* tetragonal Ag2Au9Pt in P4/mmm, No. 123: r2SCAN elastic modulus c11 172 GPa, elastic modulus c12 138 GPa, elastic modulus c13 142 GPa, elastic modulus c33 174 GPa, elastic modulus c44 39.1 GPa, elastic modulus c66 34.7 GPa
* tetragonal Ge4Mn3RuY2 in P-4m2, No. 115: r2SCAN elastic modulus c11 179 GPa, elastic modulus c12 63.6 GPa, elastic modulus c13 66.8 GPa, elastic modulus c33 186 GPa, elastic modulus c44 67.2 GPa, elastic modulus c66 67.9 GPa
* orthorhombic Ge4HfY in Amm2, No. 38: r2SCAN elastic modulus c44 71.2 GPa, elastic modulus c55 80.2 GPa, elastic modulus c66 87.9 GPa
* tetragonal IrRhVW in I-4m2, No. 119: r2SCAN elastic modulus c11 415 GPa, elastic modulus c12 286 GPa, elastic modulus c13 213 GPa, elastic modulus c33 522 GPa, elastic modulus c44 178 GPa, elastic modulus c66 234 GPa